Task: estimate the LDA result for Bi₂I₃Cl₃ (C2).
Answer: net moment per formula unit 0.00 μB

Q: What does r2SCAN give for thorium germanate (Cmcm)?
A: The total magnetic moment per formula unit is 0.00 μB.

Q: What does r²SCAN+rVV10 give for Li₁₀Co₅I₂₄ (P1̄) (remark: the magnetic order is undecided)?
A: The net magnetic moment is 3.00 μB per formula unit.

Task: estimate the r2SCAN result for Tl₂ThF₆ (P6̄2m).
Answer: magnetic moment per formula unit 0.00 μB

Q: What does r2SCAN give for cubic SRO?
A: The magnetic moment is 2.06 μB/formula unit.

Q: What does r2SCAN give for SrLuCuSe₃ (Cmcm)?
A: The net moment per formula unit is 0.00 μB.

Task: estimate the r2SCAN result for GeV₄O₁₀ (P4₂/mnm).
Answer: net moment 0.00 μB/formula unit

Task: estimate the r²SCAN+rVV10 result for Y₂FeS₅ (P2₁/c).
Answer: net magnetic moment per formula unit 0.00 μB

Q: What does PBE give for Cr₃Ru₅B₂ (P4/mbm) (remark: another spin order may be lower)?
A: The magnetic moment is 4.18 μB per formula unit.

Task: estimate the WC result for Co5Pd2 (C2/m) (remark: another spin order may be lower).
Answer: magnetic moment 9.34 μB/formula unit

Q: What does PBEsol give for O'3-NaNiO2 (C2/m) (remark: other calculations of this phase find no net moment)?
A: The magnetic moment per formula unit is 1.00 μB.

Q: What does HSE06 give for ZnSiO3 (Cmme)?
A: The total spin moment is 0.00 μB/formula unit.

Q: What does r²SCAN+rVV10 give for Sb(SO4)Cl (P-1)?
A: The total spin moment is 0.00 μB per formula unit.

Task: estimate the r²SCAN+D4 result for NiAs-type zirconium monotelluride.
Answer: magnetic moment 0.00 μB per formula unit

Task: estimate the r2SCAN result for Ti4SnO10 (P-1).
Answer: magnetic moment 0.00 μB/formula unit

Q: What does r2SCAN give for TmPt₃Ag₂ (R3m) (remark: 4f moments left out)?
A: The net magnetic moment per formula unit is 0.00 μB.

Task: estimate the r2SCAN result for Li₂AcPd₃ (P6/mmm).
Answer: net moment 0.00 μB/formula unit

Q: What does r2SCAN give for TiNi5Pt6 (Cmmm)?
A: The net magnetic moment per formula unit is 5.07 μB.

Task: estimate the r²SCAN+rVV10 result for Ag₂Zr(PO₄)₂ (P3̄).
Answer: total magnetic moment 0.00 μB/formula unit

Task: estimate the r2SCAN result for Hg4CoO5 (C2/m) (remark: another spin order may be lower).
Answer: total spin moment 3.02 μB per formula unit

Q: What does LDA (VWN) give for LuGdIn₂ (Fm3̄m) (remark: another spin order may be lower)?
A: The net magnetic moment per formula unit is 7.12 μB.

Q: What does r2SCAN give for ZrVW (Imma) (remark: the magnetic order is undecided)?
A: The net magnetic moment is 0.00 μB/formula unit.

Q: What does r²SCAN+rVV10 give for SrNbO₄ (P1̄)?
A: The net magnetic moment per formula unit is 0.00 μB.

Q: What does r²SCAN+rVV10 give for Ag₅S₃ (P2₁/m)?
A: The magnetic moment is 0.00 μB per formula unit.